At the r2SCAN+rVV10 level, trigonal GaAsCl (space group P$\bar{3}$m1, #164) shows a crystal density of 3.84 g/cm³, a ΔE vs. competing phases of 55 meV per atom and an E$_{coh}$ per atom of 3.22 eV atom⁻¹.